First-principles data

1. YNiAu4 (space group F-43m), fixed YPdAu4 cell: LDA DOS within ~0.2 eV of E_F 0.633 states/eV per atom
2. SrCaCu2O4 (space group I4/mmm): r2SCAN E_form -1.9 eV atom⁻¹
3. Sr2CuO2Br (space group R-3m), at 600 K: r2SCAN lattice thermal conductivity κ_L 2.4 W/(m K), monoisotopic lattice thermal conductivity 2.4 W/(m K), κ_ph with boundary scattering for 100 nm grains 2.0 W/(m K), lattice thermal diffusivity 1.3 mm²/s, isochoric heat capacity per unit volume 1.79 MJ/(m³ K), heat-capacity-weighted anharmonic phonon linewidth as a percentage of frequency 3.8
4. Hf2SSe2Te (space group P3m1), uniaxial strain ε = +1.5% along [11-20]: rVV10 softest optical mode frequency at q = 0 (negative if unstable) 20.54 cm⁻¹
5. MgPdF6(11-20) (R-3) with a TaP(001) (I41md) overlayer: r2SCAN+rVV10 shortest distance across the interface 1.89 Å, interface dipole (ID) -3.23 eV
6. CaMg3Ir (space group P21/m): r2SCAN calcium electric field gradient (V_zz) 3.51 ×10²¹ V/m², asymmetry parameter of the electric field gradient at Ca 0.45, absolute value of the nuclear quadrupole coupling constant of calcium 3.46 MHz, highest ν_NQR(Ca) 0.726 MHz
7. isokite (CaMg(PO4)F): r2SCAN ∂E_g/∂p 73.2 meV/GPa, calculated band-gap deformation potential dE_g/d ln V -7.29 eV, calculated hydrostatic deformation potential of the lowest direct gap (dE/d ln V) -7.29 eV, B 99.7 GPa
8. calcium carbide (space group I4/mmm), electrons as charge carriers: r2SCAN + SOC Seebeck coefficient at 300 K and a carrier concentration of 1e+18 cm⁻³ -474 uV/K, Seebeck coefficient at 300 K and a carrier concentration of 1e+19 cm⁻³ -279 uV/K, Seebeck coefficient at 300 K and a carrier concentration of 1e+20 cm⁻³ -109 uV/K, Seebeck coefficient at 300 K and a carrier concentration of 1e+21 cm⁻³ -26 uV/K
9. Y3ZnN (space group Pm-3m): r2SCAN atomic volume 22 Å3/atom
10. TmNi4Au (space group F-43m), (110) surface, ending in half a plane of Ni over TmNi2Au: r2SCAN (remark: 4f moments left out) μ_loc (topmost Ni atoms) 0.62 Bohr magnetons
11. Ti2VPd (space group P4/mmm): r2SCAN elastic stiffness C11 181 GPa, elastic stiffness C12 118 GPa, elastic stiffness C13 109 GPa, elastic stiffness C33 232 GPa, elastic stiffness C44 69.1 GPa, elastic stiffness C66 57.2 GPa
12. SnHf2SiO8 (space group Cmmm), on the lattice of SnGe2SiO8: GW (G0W0 from r2SCAN) calculated direct band gap 4.660 eV